Simulation summary

shandite Ni₃Pb₂S₂ by SevenNet-0 (machine-learned potential) -> unit cell volume (hexagonal axes) 382.9 Å³, number of formula units Z 3
GdIrGe in Pnma by r2SCAN+rVV10 -> unit cell volume 225.8 Å³, number of formula units Z 4
CsRbZrI₆ in F-43m by DFT (PBE) -> unit cell volume 1696 Å³, number of formula units Z 4
CsLi₅Bi₂ in P3m1 by DFT (PBEsol) -> unit cell volume (8 atoms) 222.6 Å³
Ni3Fe in I4/mmm by OFR2 -> unit cell volume (8 atoms) 85.00 Å³, volume per atom 10.62 Å³
Cs3AgTe2 in R-3c by r2SCAN+rVV10 -> unit cell volume (hexagonal axes) 1860 Å³, number of atoms in the cell 36
Ge₂SiAs in R-3m by r2SCAN+D4 -> unit cell volume (hexagonal axes, Z = 6) 539.5 Å³
In₅Te₄Br in I4/mmm by DFT (r2SCAN) -> unit cell volume (Z = 2) 628.0 Å³
TaWCo₉Cu in R3m by SevenNet-0 (machine-learned potential) -> unit cell volume (hexagonal axes, Z = 3) 426.7 Å³
carbon disulphide in Pbcn by rVV10 -> unit cell volume 304.0 Å³, number of formula units Z 4, volume per atom 25.33 Å³
SrNi2Si2N in Fmmm by PET-OMat-S (machine-learned potential) -> unit cell volume 352.8 Å³, number of formula units Z 4
Ag₄Sn in R-3m by DFT-LDA -> unit cell volume (hexagonal axes, 15 atoms) 265.0 Å³
HgPbS2 in P-4m2 by DFT-LDA -> unit cell volume (4 atoms) 115.1 Å³
CaAu₂GaAl in I-4m2 by DFT (r2SCAN) -> unit cell volume 202.7 Å³, number of atoms in the cell 10
Bi₁₇Sc₆InO₃₆ in P1 by r2SCANh -> unit cell volume 954.0 Å³, number of formula units Z 1, volume per atom 15.90 Å³
Pb₂HfZrO₆ in R3 by DFT (r2SCAN) -> unit cell volume (hexagonal axes) 523.4 Å³, number of atoms in the cell 30
In₅BN₃P₃ in Cm by DFT (PBEsol) -> unit cell volume 431.0 Å³, number of atoms in the cell 24, volume per atom 17.96 Å³
RbDyZnTe₃ in Cmcm by DFT (r2SCAN) -> unit cell volume (Z = 4) 839.8 Å³
Cd₃ZnSTe₂Se in Pm by DFT (PBEsol) -> unit cell volume 229.2 Å³, number of formula units Z 1, volume per atom 28.65 Å³
NbWMo₂ in Fm-3m by SevenNet-0 (machine-learned potential) -> unit cell volume 263.9 Å³, number of formula units Z 4
Al₅As₄Sb in I-4m2 by PET-OMat-S+D3(BJ) (machine-learned potential) -> unit cell volume 479.4 Å³, number of formula units Z 2
Cu₃ZrO₄ in P1 by DFT (r2SCAN) -> unit cell volume 924.0 Å³, number of atoms in the cell 80
W2Ti in Cmcm by DFT (r2SCAN) -> unit cell volume 190.9 Å³, number of atoms in the cell 12
HfAuGa in F-43m by hybrid DFT (HSE06) -> unit cell volume 242.3 Å³, number of atoms in the cell 12
LaZnSi in P-6m2 by r2SCAN+SOC -> unit cell volume (Z = 1) 67.82 Å³, volume per atom 22.61 Å³
Ge₂H₆Cl₅SeTa in Cmc2₁ by HSE06+D3 -> unit cell volume (60 atoms) 1293 Å³, volume per atom 21.55 Å³
AgZnPS₄ in I-4 by PET-OMat-S+D3(BJ) (machine-learned potential) -> unit cell volume 300.4 Å³, number of formula units Z 2
HgAuF4 in P-1 by DFT (r2SCAN) -> unit cell volume 193.3 Å³, number of atoms in the cell 12, volume per atom 16.11 Å³
HfFeAuSi₂ in I-4m2 by r2SCAN-L -> unit cell volume (Z = 2) 150.0 Å³
ZrTiRh in P4/nmm by DFT (r2SCAN) -> unit cell volume (Z = 2) 103.5 Å³, volume per atom 17.25 Å³
W₂CrMoO₁₂ in Amm2 by PET-MAD-S 1.6 (machine-learned potential) -> unit cell volume (32 atoms) 446.7 Å³
Ag₃Al in Cmmm by DFT (r2SCAN) -> unit cell volume 133.8 Å³, number of formula units Z 2